Calculated properties

DFT-r2SCAN run on MnPd2Te2 (space group Ibam, No. 72) finished: field gradient Vzz (Mn) = 1.73 ×10²¹ V/m², field gradient's asymmetry (Mn) = 0.33, quadrupole coupling size (Mn) = 13.8 MHz, highest NQR line (Mn) = 4.06 MHz, field gradient Vzz (Pd) = -2.11 ×10²¹ V/m², field gradient's asymmetry (Pd) = 0.04
r2SCAN+rVV10 run on FrVS3 (space group P-1, No. 2) finished: sizes of spin moments (with spin-orbit coupling, V) = 0.91 μB
r2SCAN+rVV10 run on La16Pd15GeSb32 (space group I-42m), (112) surface finished: surface energy = 0.94 J/m2
r2SCAN+rVV10 run on C14H16N2S (space group P-1, No. 2) finished: electron mass (along a) = 1.5 m_e
DFT-r2SCAN run on Sc6FeSb2 (space group P-62m), (0001) surface, ending in Sc3Sb2 over Sc3Fe and, on the other side, ending in Sc3Fe over Sc3Sb2 finished: mean surface energy = 1.32 J/m², mean tensile surface stress averaged over directions = 0.7 N/m
DFT-r2SCAN run on La3AgSiS7 (space group P63, No. 173), at 600 K finished: median speed (heat carriers along the best direction) = 1.8 km/s, median lifetime (heat carriers along the best direction) = 5.8 ps
r2SCAN with HSE06 band edges run on tetragonal SrTiO3, Ni(Ti) defect (remark: further charges may be stable; By its imaginary polar vibration the perfect crystal would distort at 0 K, and these numbers are for the undistorted form) finished: transition level above valence band (0/-2) = 1.43 eV, transition level below conduction band (0/-2) = 1.95 eV
DFT-PBEsol run on Ge3C (space group P3m1) (remark: doubtful) finished: Drude plasma energy (mean over directions) = 3.562 eV, Drude plasma energy (in the basal plane) = 4.008 eV, Drude plasma energy (along c) = 2.437 eV, resistivity times mean free path, ρλ (along c) = 45.76 10⁻¹⁶ Ω m²
r2SCAN+rVV10 run on AuAsS (space group Pca21, No. 29) finished: gap slope with pressure = -156 meV/GPa, calculated gap slope with log volume = 5.52 eV, calculated least direct gap slope with log volume = 3.62 eV, hydrostatic bulk modulus = 35.3 GPa
r2SCAN+rVV10 run on Bi2Sb3 (space group Cm) finished: mean Bader basin volume (Bi) = 31.9 Å³, mean Bader basin volume (Sb) = 33.2 Å³
r2SCAN+U and HSE06 run on NaCoZr2F11 (space group C2/m, No. 12) (remark: has imaginary modes) finished: electronic permittivity = 2.15, refractive index = 1.47, birefringence = 0.012, reflectance below the gap = 0.036, electronic polarisability = 14.2 Å³ per formula unit, highest polar longitudinal frequency = 679 cm-1
DFT-r2SCAN run on Hf3Pt12Zn (space group P4/mmm, No. 123) finished: wavelength (dip in reflectance) = 530 nm, reflectance (dip in reflectance) = 57 %
DFT-HSE06 run on Cu6TaNbSe8 (space group F-43m, No. 216), Cu(Ta) defect finished: transition level above valence band (+1/0) = 0.02 eV, transition level below conduction band (+1/0) = 2.28 eV, transition level above valence band (0/-1) = 0.75 eV, transition level below conduction band (0/-1) = 1.55 eV, transition level above valence band (-1/-2) = 1.89 eV, transition level below conduction band (-1/-2) = 0.41 eV
r2SCAN+rVV10 run on In(101) on MgWO4(010) (wolframite structure) (remark: this method failed a lab check: a work of adhesion's change between two substrates) finished: work of separation = 0.40 J/m², work of adhesion (at most twice the metal's surface energy) = 0.40 J/m², contact angle = 103 degrees
DFT-r2SCAN run on rock-salt TiN (space group Fm-3m), dilute In solute (remark: it replaces Ti) finished: heat of solution at saturation = 3.08 eV, change of volume = 6.7 Å³ per solute atom
vdW-DF3-opt2 run on Si3Ge2Sn (space group I-4m2, No. 119), -2.4% uniaxial strain along [001] (remark: doubtful: the gap is so narrow that the bands may be crossed or inverted) finished: calculated smallest direct gap = 0.106 eV